[r2SCAN+rVV10] hexagonal WS₂(0001)/zinc-blende ZnTe(111)B junction: shortest interfacial contact distance = 2.46 angstrom